1. Rb3K(CO3)2 [P-3m1]: r2SCAN mean Bader charge (Rb) 0.88 e, mean Bader charge (K) 0.87 e, mean Bader charge (C) 2.31 e, mean Bader charge (O) -1.35 e
2. Hg3ZnSeTe3 [Pm]: PBEsol formation energy -0.21 eV per atom
3. Fe₂CoAuN (iron cobalt gold nitride) [#123]: r2SCAN nearest neighbours (Fe–N) 1.93 Å, nearest neighbours (Co–N) 1.94 Å, nearest neighbours (Co–Au) 2.73 Å
4. Pt₅Zn₂Si (platinum zinc silicide) [#55]: r2SCAN nearest neighbours (Pt–Si) 2.45 Å, nearest neighbours (Pt–Zn) 2.62 Å
5. Ti2GaC [R3m], (11-20) surface, 7.6 Å film: HSE06 density of states within about 0.2 eV of the Fermi level 0.509 states/eV per atom
6. Fe-Co-Pd compound FeCoPd₆ [#123], (001) biaxial strain, ε∥ = -2.25%, ε⊥ = 0: HSE06 calculated band gap 0.00 eV
7. SrHfO₃/LaInO₃ heterojunction (substrate: SrHfO₃(001)): a dielectric-dependent hybrid+SOC (remark: this method failed a lab check: barrier for electrons) electron barrier from the first layer into the second -0.958 eV
8. magnesium indium oxide (MgIn₂O₄) [#64], fixed MgLa₂O₄ cell: HSEsol calculated smallest direct gap 1.475 eV
9. calcium squarate (CaC₄O₄) [#141]: r2SCAN shifted to the HSE06 gap refractive index at long wavelengths 1.72, electronic permittivity 2.97, refractive index at 589 nm 1.76, birefringence at long wavelengths 0.377, birefringence at 589 nm 0.422, Abbe number 27
10. Li₄VN₃ (lithium vanadium nitride) [#73]: r2SCAN formation energy -0.99 eV per atom
11. half-Heusler PtTmSb, platinum vacancy (VPt), growth conditions giving the lowest defect formation energy: r2SCAN with HSE06 band edges formation energy with Fermi level at valence band top (charge 0) 0.58 eV
12. C2H8N5O3P [P21/c]: r2SCAN r2SCAN gap without the coupling 4.47 eV
13. lanthanum oxytelluride (La₂O₂Te) [#194]: r2SCAN formation energy -3.19 eV per atom
14. Hf-Pd-Ga compound Hf₂PdGa [#38]: r2SCAN interband ε2 (0.5 eV) 45, interband ε2 (0.75 eV) 37, interband ε2 (1 eV) 43, interband ε2 (1.25 eV) 32, interband ε2 (1.5 eV) 21, interband ε2 (2 eV) 18
15. Sr6Co3ScO12 [P1]: r2SCAN+U shifted to the HSE06 gap refractive index at long wavelengths 2.06, electronic permittivity 4.25, refractive index at 589 nm 2.14, birefringence at long wavelengths 0.168, birefringence at 589 nm 0.218, Abbe number 16
16. AgHgInF₆ (silver mercury indium fluoride) [#102]: r2SCAN energy above hull 36 meV/atom, cohesive energy 3.24 eV/atom, density 6.18 g/cm³, formation energy with spin-orbit coupling -2.008 eV/atom
17. Zr-Be compound ZrBe₁₃ [#226]: r2SCAN plasma frequency 4.30 eV, rms Fermi velocity 5.93 ×10⁵ m/s, resistivity times mean free path 17.2 ×10⁻¹⁶ Ω m²
18. TlCuO₂ (thallium copper oxide) [#194], under biaxial strain of -1.5% in the (0001) plane: PBEsol volume 15.0 Å³ per atom
19. AgGeH₂F₈ [#2]: r2SCAN+rVV10 formation energy -1.95 eV per atom
20. K3RuH7 [Fmm2]: r2SCAN energy above hull 7 meV/atom, cohesive energy 2.63 eV/atom, density 2.50 g/cm³
21. Mn3(PO4)2 [P21/c], at 300 K: r2SCAN+U cubic forces at classical thermal displacements percent of harmonic 14, four phonon percent of heat carrying phonons scattering 13, tunnelling percent of conductivity 30
22. Nb2PdAl [P4/mmm]: r2SCAN states at the Fermi level 0.61 per eV per atom
23. CaBaS₂O₈ [#148]: HSE06 (remark: doubtful: it includes the strain energy of another functional's geometry) formation energy -2.30 eV per atom
24. powellite (calcium molybdate), lithium at the calcium position (LiCa), growth conditions giving the lowest defect formation energy: r2SCAN with HSE06 band edges formation energy with Fermi level in mid gap 0.84 eV
25. K₃CuTe₂ (potassium copper telluride) [#167]: r2SCAN+rVV10 volume 39.7 Å³ per atom
26. GdSF [P4/nmm]: r2SCAN bulk over shear modulus 1.92, longitudinal sound speed 5.25 km/s, transverse sound speed 2.91 km/s, mean sound speed 3.24 km/s, Debye temperature 377 K, minimum lattice thermal conductivity 0.94 W/(m K)
27. C₂H₇O₂N₃ [#2]: r2SCAN+rVV10 electrons per atom (filled shells, C 2p) 2.9, band centre from the valence band top (filled shells, C 2p) -5.30 eV, electrons per atom (filled shells, H 1s) 0.6, band centre from the valence band top (filled shells, H 1s) -6.03 eV, electrons per atom (filled shells, O 2p) 4.6, band centre from the valence band top (filled shells, O 2p) -2.76 eV
28. Hf-Ta-Fe compound HfTa₂Fe₃ [#123], fixed NbTa₂Fe₃ cell: HSE06 magnetic moment 0.55 μB per atom
29. Mn2Pd5In [P4/mmm]: r2SCAN largest atomic moment 4.13 μB, magnetisation 0.02 T, size of the spin polarisation at Fermi level 30 %, lead of parallel spins over the best other order -164 meV per magnetic atom
30. FrLaNb₂O₇ (francium lanthanum niobium oxide) [#123]: r2SCAN energy above hull 10 meV/atom, density 6.25 g/cm³, formation energy with spin-orbit coupling -3.083 eV/atom
31. Cs2AgScCl6 [Fm-3m]: r2SCAN+rVV10 volume 27.9 Å³ per atom
32. C₆H₆ClCuNO₃ [#2]: r2SCAN+rVV10 hole mass (along a) 1.3 m_e